Computed values

ScAu₂ (I4/mmm) | r²SCAN | mean density of states in a window of roughly ±0.2 eV centred on EF 0.330 states/eV per atom | ⟨vF⟩ 6.111 10⁵ m/s
fluorite-type PtSn2 (Fm-3m) | r²SCAN | mean density of states in a window of roughly ±0.2 eV centred on EF 0.316 states/eV per atom | ⟨vF⟩ 9.350 10⁵ m/s | intraband plasma frequency ωp (isotropic average) 5.894 eV | direction-averaged ρλ 14.61 10⁻¹⁶ Ω m²
purple plague (AuAl2) (Fm-3m) | r²SCAN | mean density of states in a window of roughly ±0.2 eV centred on EF 0.293 states/eV per atom | ⟨vF⟩ 11.23 10⁵ m/s | intraband plasma frequency ωp (isotropic average) 7.731 eV | direction-averaged ρλ 10.17 10⁻¹⁶ Ω m²
PdNiGeSi (Pmn21), (010) surface, 11.1 Å film | LDA | mean density of states in a window of roughly ±0.2 eV centred on EF 0.452 states/eV per atom
Y2Ti2O3S3 (P-4m2) | LDA | mean density of states in a window of roughly ±0.2 eV centred on EF 0.641 states/eV per atom | maximum atom-resolved spin moment 0.002 μ_B
ordered W₀.₂₅Mo₀.₇₅ (P4/mmm) | r²SCAN (remark: doubtful) | mean density of states in a window of roughly ±0.2 eV centred on EF 0.452 states/eV per atom
WRu₂Al (Fm-3m), on the lattice of NbRu2Al | r²SCAN | mean density of states in a window of roughly ±0.2 eV centred on EF 1.313 states/eV per atom | ⟨vF⟩ 2.190 10⁵ m/s
LaRuC (P4/nmm) | GGA-PBEsol | mean density of states in a window of roughly ±0.2 eV centred on EF 0.941 states/eV per atom | G_Hill 34.56 GPa | E_Hill 87.76 GPa | elastic stiffness c11 171.2 GPa | elastic stiffness c12 78.85 GPa | elastic stiffness c13 36.42 GPa